Computed values

Compound & Symmetry & Method & Remark & Result \\
\hline
AlMoSi & No. 43 & r2SCAN & - & unit-cell volume (Z = 8) 340.3 Å³ \\
fluorite CaF2 & - & r2SCAN & - & unit-cell volume (12 atoms) 160.8 Å³; volume per atom 13.40 Å³ \\
CuHf & Pm-3m & LDA & - & unit-cell volume (Z = 1) 31.59 Å³; volume per atom 15.79 Å³ \\
NbAgBa2O6 & No. 225 & r2SCAN & - & unit-cell volume (40 atoms) 568.4 Å³ \\
AuV2 & No. 12 & HSE06 & - & unit-cell volume (12 atoms) 174.1 Å³ \\
Ti3AlO6 & No. 148 & r2SCAN & - & unit-cell volume (hexagonal axes, 60 atoms) 618.0 Å³ \\
Sn5Ti2Hf9O32 & No. 3 & r2SCAN & - & unit-cell volume 569.8 Å³; number of formula units Z 1 \\
Na2CoN4O12 & No. 14 & r2SCAN+U & - & unit-cell volume 963.7 Å³; number of formula units Z 4; volume per atom 12.68 Å³ \\
GeNBr & No. 29 & r2SCAN & - & unit-cell volume 261.5 Å³; number of formula units Z 4 \\
Ruddlesden-Popper TiSr2O4 & No. 139 & PBEsol & - & unit-cell volume (14 atoms) 187.4 Å³ \\
Zn2CdNiO4 & No. 8 & SevenNet-l3i5 (machine-learned potential) & - & unit-cell volume 214.7 Å³; number of atoms in the cell 16 \\
AlLuO3 & No. 167 & PBE & - & unit-cell volume (hexagonal axes, Z = 6) 304.7 Å³ \\
SmCuO3 & R-3c & r2SCAN+U & - & unit-cell volume (hexagonal axes) 329.1 Å³; number of atoms in the cell 30 \\
SnGeSi2O8 & No. 5 & r2SCAN & - & unit-cell volume (24 atoms) 362.6 Å³ \\
Mo2Ta5 & No. 166 & PBEsol & - & unit-cell volume (hexagonal axes) 354.4 Å³; number of atoms in the cell 21 \\
In3Ni2Sr & No. 63 & r2SCAN & - & unit-cell volume (Z = 4) 508.1 Å³ \\
Sc4Mg3O9 & No. 12 & PBEsol & - & unit-cell volume (32 atoms) 340.5 Å³ \\
W4K3O12 & No. 229 & PET-MAD-S 1.6 (machine-learned potential) & - & unit-cell volume 473.0 Å³; number of formula units Z 2 \\
Al3Pd2U & No. 191 & PBEsol & not the ground state & unit-cell volume (Z = 1) 102.4 Å³ \\
WPb2CaO6 & No. 146 & r2SCAN & - & unit-cell volume (hexagonal axes) 433.2 Å³; number of formula units Z 3 \\
CsCl-type MgAu & - & r2SCAN+SOC & - & unit-cell volume (2 atoms) 34.69 Å³ \\
Sn2Ge2Se3Te & P4/mmm & LDA & - & unit-cell volume 196.9 Å³; number of formula units Z 1; volume per atom 24.61 Å³ \\
Pb3Sn2Si3 & No. 156 & SevenNet-l3i5 (machine-learned potential) & - & unit-cell volume (Z = 1) 263.5 Å³ \\
mackinawite (FeS) & - & r2SCAN+rVV10 & - & unit-cell volume 73.48 Å³; number of atoms in the cell 4 \\
Pb2ZrTiO6 & I4mm & HSE06 & - & unit-cell volume 272.0 Å³; number of atoms in the cell 20 \\
Ba2AuCuAl6 & R-3m & PET-OMat-S (machine-learned potential) & - & unit-cell volume (hexagonal axes, Z = 3) 711.6 Å³; volume per atom 23.72 Å³ \\
Al5Rh2Ti & No. 8 & r2SCAN & - & unit-cell volume 237.1 Å³; number of atoms in the cell 16; volume per atom 14.82 Å³ \\
Ag3BaP & No. 194 & r2SCAN & - & unit-cell volume (Z = 2) 246.7 Å³ \\
Sr4CuO5 & R-3m & r2SCAN & - & unit-cell volume (hexagonal axes) 522.3 Å³; number of atoms in the cell 30 \\
Rh3Ce & No. 221 & r2SCAN+D3 & - & unit-cell volume 64.52 Å³; number of formula units Z 1 \\
Ga2InPAs2 & No. 8 & PBEsol & - & unit-cell volume 281.6 Å³; number of atoms in the cell 12 \\
low-temperature orthorhombic CuLa2O4 & - & PBEsol & - & unit-cell volume (28 atoms) 373.5 Å³; volume per atom 13.34 Å³ \\